We ran r²SCAN on RbAuSe2O8 [C2/m, no. 12] (300 K) and found that its lattice thermal conductivity κ_L for 100 nm grains is 1.1 W/(m K) and its C_V/V is 1.96 MJ/(m³ K).